Computed values

Calculations on RbO3 (P21/c) with r²SCAN yield a phonon cutoff frequency of 1087 cm-1, a phonon band centre of 299 cm-1, a θ_D (from mean phonon frequency) of 573 K, a largest phonon DOS gap of 431 cm-1, a ZPVE of 55.6 meV atom⁻¹ and a c_V(298 K) of 0.601 J/g·K.
Calculations on CaMg6ZnO8 (P4/mmm) with r²SCAN yield a phonon cutoff frequency of 719 cm-1, a frequency of the highest longitudinal optical (LO) mode at the Γ point of 712 cm-1, a phonon band centre of 355 cm-1, a θ_D (from mean phonon frequency) of 681 K, a largest phonon DOS gap of 17 cm-1 and a ZPVE of 66.0 meV atom⁻¹.
Calculations on AgFeO4 (P-1) with r²SCAN+U (remark: may be too low, without LO-TO splitting) yield a phonon cutoff frequency of 1239 cm-1.
With r²SCAN+rVV10, we obtain for Rb2AgVSe4 (Fddd) a phonon cutoff frequency of 373 cm-1, a frequency of the highest longitudinal optical (LO) mode at the Γ point of 371 cm-1, a phonon band centre of 132 cm-1, a θ_D (from mean phonon frequency) of 254 K, a largest phonon DOS gap of 117 cm-1 and a ZPVE of 24.6 meV atom⁻¹.
With r²SCAN, we obtain for Sr3Ga2N4 (Pnna) a phonon cutoff frequency of 647 cm-1, a frequency of the highest longitudinal optical (LO) mode at the Γ point of 647 cm-1, a phonon band centre of 283 cm-1, a θ_D (from mean phonon frequency) of 543 K, a largest phonon DOS gap of 18 cm-1 and a ZPVE of 52.6 meV atom⁻¹.
Calculations on AlCr4Se8 (F-43m) with r²SCAN yield a phonon cutoff frequency of 343 cm-1, a phonon band centre of 175 cm-1, a θ_D (from mean phonon frequency) of 335 K, a largest phonon DOS gap of 52 cm-1, a ZPVE of 32.5 meV atom⁻¹ and a c_V(298 K) of 0.349 J/g·K.
With r²SCAN, we obtain for SrCaAg2P2 (P-3m1) a phonon cutoff frequency of 304 cm-1, a frequency of the highest longitudinal optical (LO) mode at the Γ point of 286 cm-1, a phonon band centre of 151 cm-1, a θ_D (from mean phonon frequency) of 290 K, a largest phonon DOS gap of 0 cm-1 and a ZPVE of 28.1 meV atom⁻¹.
With r²SCAN, we obtain for LaAlSe2 (Pm) a phonon cutoff frequency of 346 cm-1, a frequency of the highest longitudinal optical (LO) mode at the Γ point of 342 cm-1, a phonon band centre of 155 cm-1, a θ_D (from mean phonon frequency) of 297 K, a largest phonon DOS gap of 30 cm-1 and a ZPVE of 28.8 meV atom⁻¹.
With r²SCAN, we obtain for zinc-blende MgS a phonon cutoff frequency of 433 cm-1, a frequency of the highest longitudinal optical (LO) mode at the Γ point of 433 cm-1, a phonon band centre of 249 cm-1, a θ_D (from mean phonon frequency) of 479 K, a largest phonon DOS gap of 22 cm-1 and a ZPVE of 46.4 meV atom⁻¹. Measurements on MgS (NaCl type, Fm-3m) find a zone-centre LO phonon of 430 cm⁻¹.
Calculations on Fe3Si2O8 (P21/c) with r²SCAN+U yield a phonon cutoff frequency of 1038 cm-1, a frequency of the highest longitudinal optical (LO) mode at the Γ point of 1038 cm-1, a phonon band centre of 446 cm-1, a θ_D (from mean phonon frequency) of 856 K, a largest phonon DOS gap of 157 cm-1 and a ZPVE of 83.0 meV atom⁻¹.
With r²SCAN, we obtain for ZnAl2SiO6 (C2/c) a phonon cutoff frequency of 1228 cm-1, a frequency of the highest longitudinal optical (LO) mode at the Γ point of 1228 cm-1, a phonon band centre of 479 cm-1, a θ_D (from mean phonon frequency) of 918 K, a largest phonon DOS gap of 98 cm-1 and a ZPVE of 89.0 meV atom⁻¹.
Calculations on C2H8Co2O8P2 (P21/c) with r²SCAN+rVV10 yield a phonon cutoff frequency of 3618 cm-1 and a frequency of the highest longitudinal optical (LO) mode at the Γ point of 3618 cm-1.